Calculated properties

| Compound | Space group | System | Functional | Result |
|---|---|---|---|---|
| Y2SiCl2 | P-3m1, No. 164 | for T = 300 K | r²SCAN+rVV10 | median speed (heat carriers along the best direction) 2.1 km/s; median lifetime (heat carriers along the best direction) 14 ps |
| YScS3 | Pnma, No. 62 | for T = 300 K | r²SCAN | median speed (heat carriers along the best direction) 2.1 km/s; median lifetime (heat carriers along the best direction) 2.7 ps |
| NaSmSe2 | R-3m | at 300 K | r²SCAN+rVV10 | median speed (heat carriers along the worst direction) 1.1 km/s; median lifetime (heat carriers along the worst direction) 12 ps |